{"compound": "KErO2", "space_group": "R-3m, rhombohedral", "system": "point defect Ba_K, defect formation energy minimized over growth conditions", "method": "r2SCAN with HSE06 band edges", "remark": "further charges may be stable", "formation energy with Fermi level at valence band top (charge +1) [eV]": -3.14, "formation energy with Fermi level at valence band top (charge -1) [eV]": 7.26}
{"compound": "CaGeO3", "space_group": "I4_1/a, tetragonal", "system": "point defect Ge_i, defect formation energy minimized over growth conditions", "method": "r2SCAN with HSE06 band edges", "remark": "further charges may be stable", "formation energy with Fermi level at valence band top (charge +4) [eV]": -6.05, "formation energy with Fermi level at valence band top (charge +3) [eV]": -3.42, "formation energy with Fermi level at valence band top (charge +2) [eV]": -1.46, "formation energy with Fermi level at valence band top (charge +1) [eV]": 2.72, "formation energy with Fermi level at valence band top (charge 0) [eV]": 5.95}
{"compound": "zincblende MgS", "system": "point defect Li_i, defect formation energy minimized over growth conditions", "method": "r2SCAN with HSE06 band edges", "formation energy with Fermi level at valence band top (charge +1) [eV]": -2.81, "formation energy with Fermi level at valence band top (charge 0) [eV]": 1.62}
{"compound": "RbH2PO3", "space_group": "P2_1/c, monoclinic", "system": "point defect Ba_Rb, Wyckoff 4e, x = 0.05, y = 0.02, z = 0.23, equilibrated with the competing phases the compound would decompose into", "method": "r2SCAN with HSE06 band edges", "formation energy with Fermi level at valence band top (charge +1) [eV]": -3.31, "formation energy with Fermi level at valence band top (charge 0) [eV]": 1.96, "formation energy with Fermi level at valence band top (charge -1) [eV]": 8.47}
{"compound": "RbNaZn2P2", "space_group": "P-3m1, trigonal", "system": "point defect Ba_Rb, defect formation energy minimized over growth conditions", "method": "r2SCAN with HSE06 band edges", "remark": "further charges may be stable", "formation energy with Fermi level at valence band top (charge +1) [eV]": -0.29, "formation energy with Fermi level at valence band top (charge 0) [eV]": 1.04}
{"compound": "NaZnP", "space_group": "P4/nmm", "system": "Zn on Na's site, in the growth that favours it most", "method": "r2SCAN with HSE06 band edges", "remark": "further charges may be stable", "formation energy with Fermi level at valence band top (charge +1) [eV]": 0.68, "formation energy with Fermi level at valence band top (charge 0) [eV]": 1.67, "formation energy with Fermi level at valence band top (charge -1) [eV]": 2.65}
{"compound": "Ca2Al2O5", "space_group": "Fmmm, orthorhombic", "system": "point defect O_i, defect formation energy minimized over growth conditions", "method": "r2SCAN with HSE06 band edges", "remark": "further charges may be stable", "formation energy with Fermi level at valence band top (charge 0) [eV]": 2.13, "formation energy with Fermi level at valence band top (charge -1) [eV]": 4.31, "formation energy with Fermi level at valence band top (charge -2) [eV]": 6.59}
{"compound": "wolframite-type ScTaO4", "space_group": "P2/c, monoclinic", "system": "point defect Sc_i, defect formation energy minimized over growth conditions", "method": "r2SCAN with HSE06 band edges", "formation energy with Fermi level at valence band top (charge +3) [eV]": -8.75, "formation energy with Fermi level at valence band top (charge +2) [eV]": -4.57, "formation energy with Fermi level at valence band top (charge +1) [eV]": -0.06, "formation energy with Fermi level at valence band top (charge 0) [eV]": 4.74}